Computed values

| compound | space group | case | theory | remark | result |
|---|---|---|---|---|---|
| rhombohedral KCeSeS | R3m | - | HSE06 hybrid DFT | - | computed electronic band gap 3.15 eV |
| VPt2S6 | C2/m | on the lattice of SnPt2S6 | rVV10 | without LO-TO splitting | top zone-centre optical mode 314 cm⁻¹ |
| CsYSiS4 | P21 | - | r²SCAN+rVV10 | - | main component Vzz of the EFG tensor at Cs 6.59 ×10²¹ V/m²; EFG asymmetry parameter η at the Cs site 0.35; magnitude of the Cs quadrupole coupling constant 0.546 MHz; highest Cs NQR frequency 0.116 MHz; main component Vzz of the EFG tensor at Y 3.81 ×10²¹ V/m²; EFG asymmetry parameter η at the Y site 0.98 |
| KAgO | I4/mmm | interstitial Ag, in the growth that favours it most | r²SCAN with HSE06 band edges | - | defect formation energy of the +1 charge state for EF at the valence band edge 0.44 eV; defect formation energy of the 0 charge state for EF at the valence band edge 1.46 eV; defect formation energy of the -1 charge state for EF at the valence band edge 3.57 eV |
| CoTi(SO4)3 | Cc | - | r²SCAN+U | - | largest spin magnetic moment in an atom-centered sphere 2.65 μ_B; splitting between spin-up and spin-down bands averaged over the top 1 eV of filled states 0.012 eV; splitting between spin-up and spin-down bands averaged over the bottom 1 eV of empty states 0.001 eV; altermagnetic stabilisation energy, min E_other − min EAM 0.4 meV per magnetic atom |
| BaTa4O6 | P4/mmm | - | r2SCAN meta-GGA | - | computed electronic band gap Eg with SOC included 0.00 eV |
| NaLi2BiBr6 | R3 | - | r²SCAN shifted to the HSE06 gap + spin-orbit coupling | - | zero-frequency electronic refractive index 2.07; optical dielectric constant 4.30; n at 589 nm 2.21; birefringence Δn at long wavelengths 0.032; 589 nm birefringence 0.043; Abbe number 9.0 |
| monoclinic SiSSe | C2/m | at 3 GPa | DFT-LDA | doubtful: it relaxed to a cell whose proportions differ from the given one's by over 8% | mean atomic volume 21.6 Å3/atom |